Simulation summary

When Fr2HCl (space group No. 166) is calculated with HSE06, the cell volume V (hexagonal axes, Z = 3) is 490.5 Å³ and the volume per atom is 40.87 Å³.
When B20 cobalt monosilicide (space group No. 198) is calculated with revPBE, the conventional cell volume (8 atoms) is 87.66 Å³ and the volume per atom is 10.96 Å³.
We ran HSE06 on Mg2HgZn5Se8 (space group No. 156) and found that its unit cell volume (16 atoms) is 395.2 Å³.
We ran r2SCAN on HfRu3Ga2 (space group No. 164) and found that its unit cell volume (6 atoms) is 87.42 Å³.
We ran r2SCAN+U on lanthanum nickel manganese oxide (space group No. 5) and found that its unit cell volume (80 atoms) is 959.2 Å³.
We ran r2SCAN+rVV10 on Sc6AsPS4 (space group No. 12) and found that its volume of the unit cell is 436.5 Å³ and its number of atoms in the cell is 24.
We ran HSE06 on Cs2CuAuI6 (space group No. 139) and found that its unit-cell volume is 872.7 Å³ and its number of atoms in the cell is 20.
When Cu2ZnSnSe2Te2 (space group No. 1) is calculated with PBEsol, the conventional cell volume (8 atoms) is 202.1 Å³ and the volume per atom is 25.26 Å³.
When Hf2Pd (space group No. 139) is calculated with r2SCAN, the unit cell volume (Z = 2) is 115.6 Å³ and the volume per atom is 19.27 Å³.
When Cu2CdSiSSe3 (space group No. 8) is calculated with PET-OMAD-S+D3(BJ) (machine-learned potential), the unit-cell volume (Z = 2) is 325.3 Å³.
When NiAuSn4 (space group P4/mmm) is calculated with SCAN, the conventional cell volume (Z = 1) is 132.7 Å³.
When KZrF5 (space group No. 2) is calculated with r2SCAN, the unit-cell volume (42 atoms) is 573.7 Å³ and the volume per atom is 13.66 Å³.